Simulation summary

With r2SCAN meta-GGA, we obtain for Li4Y3BiSe8 [R-3m] an electron effective mass of 0.62 electron masses.
With r²SCAN+rVV10, we obtain for Co2SnTa4Se12 [C2/m] a formation energy of -0.72 eV per atom.
With HSE06 hybrid DFT, we obtain for the Ag2CuPSe4 (001) surface [I-4] (terminated by Cu (out of AgCu), with 2 Se beneath, from the bulk band edges) a surface electron affinity of 4.24 eV.
With r²SCAN+rVV10 with HSE06 band edges, we obtain for the point defect Vac(Se) in Ag2SnSeS2 [Cmc21] (at the defect's most favorable μ limit) (remark: further charges may be stable) a formation energy with Fermi level at valence band top (charge 0) of 1.57 eV, a formation energy with Fermi level at valence band top (charge -1) of 2.40 eV and a formation energy with Fermi level at valence band top (charge -2) of 3.48 eV.
Calculations on TiWSi2O8 [Imm2] with SOGGA (remark: doubtful) yield a formation energy of -2.52 eV per atom.
Calculations on ScNi2Si2 [I4/mmm] with r2SCAN meta-GGA yield a bulk modulus of 155 GPa.
Calculations on the point defect Si(Ga) in luzonite-type InGa3N4 with DD-RSH-CAM (remark: further charges may be stable) yield a transition level above valence band (+1/0) of 2.38 eV and a transition level below conduction band (+1/0) of 0.02 eV.
With r2SCAN meta-GGA, we obtain for RhCu3Al3 [R3m] a density of states within about 0.2 eV of the Fermi level of 0.380 states/eV per atom.
With r2SCAN meta-GGA, we obtain for Zr2TiPd4As4 [Pm] a volume of 17.8 Å³ per atom.
Calculations on Ag2MnPbTe4 [I-42m] with DFT (PBEsol) yield an elastic constant C13 of 40.02 GPa, an elastic constant C33 of 48.18 GPa, an elastic constant C44 of 8.67 GPa, a largest spin moment on one atom of 3.598 μB, a Poisson's ratio (Hill average) of 0.431 and a longitudinal speed of sound in a polycrystal of 2.842 km/s.
Calculations on C6H10Br2HgN2S4 [P-1] with r²SCAN+rVV10 yield a formation energy of -0.16 eV per atom.
Calculations on Hf2MoNi [Fm-3m] with r2SCAN meta-GGA yield a states at the Fermi level of 0.48 per eV per atom.
With DFT (PBEsol), we obtain for LiAgRuH6 [P-6m2] a lowest optical phonon at the zone centre (negative if imaginary) of -380.8 cm⁻¹.
With r²SCAN+rVV10, we obtain for Mg3SnTe4 [P2/c] a rms displacement at 298 K (Mg, a) of 0.138 Å, a rms displacement at 298 K (Mg, b) of 0.133 Å, a rms displacement at 298 K (Mg, c) of 0.138 Å, a rms displacement at 298 K (Sn, a) of 0.121 Å, a rms displacement at 298 K (Sn, b) of 0.115 Å and a rms displacement at 298 K (Sn, c) of 0.121 Å.
Calculations on Sr3Ag2Sn3 [Cmcm] with r2SCAN meta-GGA yield a volume of 29.2 Å³ per atom.
Calculations on NaLiMoF6 [C2/c] with r²SCAN+U yield a magnetic moment of 0.22 μB per atom.
Calculations on YPd4AuAl2 [I4/mmm] with r2SCAN meta-GGA yield a plasma frequency of 4.08 eV, a rms Fermi velocity of 6.99 ×10⁵ m/s, a resistivity times mean free path of 21.8 ×10⁻¹⁶ Ω m², a lowest plasma frequency of 2.85 eV, a highest plasma frequency of 4.57 eV and a resistivity times mean free path along best axis of 17.4 ×10⁻¹⁶ Ω m².
With r²SCAN+rVV10, we obtain for C6H8N10O10 [P-1] a gap slope with pressure of -72.9 meV/GPa, a computed gap slope with log volume of 1.38 eV, a computed least direct gap slope with log volume of 1.85 eV and a hydrostatic bulk modulus of 18.9 GPa.
With HSE06 hybrid DFT, we obtain for Nb2PdSi2 [Immm] (+0.75% uniaxial strain along [100]) a lowest optical phonon at the zone centre (negative if imaginary) of 107.1 cm⁻¹.
With r²SCAN+rVV10, we obtain for VO(AsO4) [P21/c] a highest phonon frequency of 1112 cm-1, a highest longitudinal phonon frequency at gamma of 1112 cm-1, a mean phonon frequency of 438 cm-1, a Debye temperature of the mean phonon frequency of 840 K, a widest phonon gap of 142 cm-1 and a zero point energy of 81.5 meV/atom.
Calculations on Na2CdS2 [P3m1] with r2SCAN meta-GGA yield a hole mass (harmonic mean over directions) of 0.547 m_e.
Calculations on C12H12F5NO4Ti [P-1] with r²SCAN+rVV10 shifted to the HSE06 gap yield a refractive index at 589 nm (at 6° from a) of 1.63, a refractive index at 589 nm (at 34° from b) of 1.79 and a refractive index at 589 nm (at 17° from c) of 1.84.
With r2SCAN meta-GGA, we obtain for the CuCrSnS4 (110) surface [Imma] (terminated by a half-occupied layer of Cu, with S beneath) an outer atoms move out from slab middle (Cu) of -0.97 Å.
Calculations on AgCuGeSe3 [Cc] with GW (G₀W₀@HSE06) yield a quasiparticle weight at valence top of 0.71 and a quasiparticle weight at conduction bottom of 0.74.